{"compound": "YTaIr2Sb2", "space_group": "Pmn21, no. 31", "method": "Meep, on r²SCAN with the gap of HSE06", "wire-grid polarisation extinction ratio for 365 nm light [dB]": 58.7, "wire-grid polarizer transmittance at 365 nm [%]": 57}